Computed values

Formula; Functional; Remark; Cahill minimum lattice thermal conductivity at 300 K [W m⁻¹ K⁻¹]; Cahill-Pohl minimum thermal conductivity at high temperature [W m⁻¹ K⁻¹]; Longitudinal sound velocity [km/s]; Transverse acoustic velocity [km/s]
glassy Si₄₆Se₅₄ (at.%); r²SCAN+rVV10; "a learned potential made the glass; its conductivities tend to be high"; 0.40; 0.41; 3.23; 1.87
glassy Si₀.₇₂La₀.₂₈O₀.₄₃N₀.₉₅; r²SCAN+rVV10; a learned potential made the glass; 1.1; 1.4; 6.52; 3.56
glassy As₂₈Te₆₅Se₇ (at.%); r²SCAN+rVV10; "a learned potential made the glass; its conductivities tend to be high"; 0.24; 0.24; 2.17; 1.16
amorphous Al68Mg23Si9 oxide; r²SCAN+rVV10; a learned potential made the glass; 1.4; 1.8; 7.52; 4.18
glassy Al₀.₆₅Si₀.₃₅O₁.₂₆N₀.₂₈; r²SCAN+rVV10; a learned potential made the glass; 1.4; 1.9; 7.88; 4.43
glassy As₃₈Se₆₂ (at.%); r²SCAN+rVV10; "a learned potential made the glass; its conductivities tend to be high"; 0.25; 0.25; 2.12; 1.10
glassy (SiO₂)₀.₅₆(GeO₂)₀.₂₅(ZnO)₀.₁₂(TiO₂)₀.₀₇; r²SCAN+rVV10; a learned potential made the glass; 0.84; 0.92; 4.58; 2.77
glassy C₅₁Si₃₁N₁₈ (2.903 g/cc); r²SCAN+rVV10; a learned potential made the glass; 1.7; 2.9; 11.1; 6.50
glassy ZnO–SnO₂–In₂O₃ (46.9 mol% ZnO, 41.3 mol% SnO₂, 11.7 mol% In₂O₃); r²SCAN+rVV10; a learned potential made the glass; 0.94; 1.1; 5.16; 2.57
glassy Si₀.₈₅Ba₀.₁₅O₀.₇N₀.₇₆; r²SCAN+rVV10; a learned potential made the glass; 1.1; 1.3; 6.52; 3.70
glassy SiO₂–TiO₂ (93 mol% SiO₂, 7 mol% TiO₂); r²SCAN+rVV10; "a learned potential made the glass; the cells have voids"; 1.0; 1.2; 5.77; 3.51
glassy (Ga₂O₃)₀.₂₉(SnO₂)₀.₄₅₂(ZnO)₀.₂₅₈; r²SCAN+rVV10; a learned potential made the glass; 1.0; 1.2; 5.40; 2.81
glassy (TiO₂)₀.₇₄₃(Ga₂O₃)₀.₀₇₄(La₂O₃)₀.₀₆₉(HfO₂)₀.₁₁₄; r²SCAN+rVV10; a learned potential made the glass; 1.1; 1.3; 5.67; 3.06
amorphous Al72Si18Ca10 oxide; r²SCAN+rVV10; a learned potential made the glass; 1.3; 1.6; 7.22; 3.98
glassy Al₂O₃–La₂O₃ (66 mol% Al₂O₃, 34 mol% La₂O₃); r²SCAN+rVV10; a learned potential made the glass; 1.0; 1.2; 5.81; 3.06
glassy ZnO–SnO₂–In₂O₃ (76.9 mol% ZnO, 20.5 mol% SnO₂, 2.6 mol% In₂O₃); r²SCAN+rVV10; a learned potential made the glass; 0.94; 1.1; 5.08; 2.52